Simulation summary

r2SCAN run on Ba2AgZn4In3 (P-4m2) finished: occupation n_5p per Ba atom = 6.0, occupied Ba 5p band centre relative to E_F = -13.67 eV, occupation n_4d per Ag atom = 9.9, occupied Ag 4d band centre relative to E_F = -4.91 eV, occupation n_3d per Zn atom = 10, occupied Zn 3d band centre relative to E_F = -7.36 eV
LAK run on half-Heusler TiNiSn (F-43m) finished: E_f = -0.42 eV per atom
r2SCAN run on TaRh2Cu (P4/mmm) finished: resistivity–mean free path product in the basal plane = 29.20 10⁻¹⁶ Ω m², ρλ figure of merit for c-axis transport = 35.60 10⁻¹⁶ Ω m²
PBEsol run on CsRbTe (F-43m) finished: Poisson's ratio ν_H in the Hill approximation = 0.327, polycrystalline longitudinal sound velocity = 2.256 km/s, v_t (polycrystal) = 1.144 km/s, Debye temperature Θ_D from the average sound velocity = 101.2 K
r2SCAN run on Ag2CdSiO4 (I-4) finished: largest ω_LO among the polar modes = 913 cm^-1
r2SCAN+rVV10 run on TaNiSe5 (Cmcm) finished: ρλ figure of merit along the worst transport axis = 305 ×10⁻¹⁶ Ω m²
r2SCAN+U shifted to the HSE06 gap run on Cs3Rb3ZnCoO5 (Cm) finished: calculated blueshift of the absorption onset from the bandgap = 0.46 eV, direct absorption edge (α = 10 μm⁻¹) = 3.91 eV, α_dir(589 nm) = 0.00 per μm, ideal PCE at 0.5 μm absorber thickness (direct transitions only) = 4.3 %
DD-RSH-CAM run on DyPS4 (I4_1/acd), As-for-S substitution, site 32g at 0.09 0.11 0.0 (remark: 4f levels left out) finished: (3+/1+) defect level above the top of the valence band = 0.50 eV, (3+/1+) defect level below the bottom of the conduction band = 3.21 eV, (1+/1−) defect level above the top of the valence band = 1.99 eV, (1+/1−) defect level below the bottom of the conduction band = 1.71 eV
r2SCAN+rVV10 with HSE06 band edges run on R-3m Bi2GeTe4(0001)/P-3m1 La2O3(0001) finished: valence-band edge of the film above that of the substrate = 1.16 eV, conduction-band edge of the film above that of the substrate = -3.77 eV
r2SCAN+rVV10 with HSE06 band edges run on Sc2GeTe4 (C2/m), Mg on Sc's site, in the growth that favours it most finished: formation energy for E_F in the middle of the band gap = 0.01 eV
r2SCAN+rVV10 run on non-crystalline HfTiOx (Hf:Ti = 60:40) (remark: a learned potential made the glass) finished: density ρ = 7.339 g cm⁻³, Young modulus = 137.531 GPa, mean cationic coordination number ⟨CN⟩ = 6.110, average bond distance = 2.041 Å, formation energy relative to the pure elements = -3.556 eV per atom
r2SCAN run on BaGa2 (Imma) (remark: metallic, and in good metals electrons carry most of the heat) finished: B/G = 1.32, compressional wave velocity = 3.59 km/s, speed of sound (transverse waves) = 2.21 km/s, average sound velocity = 2.43 km/s, T_Debye = 245 K, minimum phonon thermal conductivity = 0.51 W/(m·K)